DFT results

Ti2VC3 (space group P-3m1, no. 164), spin-orbit: if heavy
functional: linear response in r²SCAN
electron-phonon coupling strength: 0.51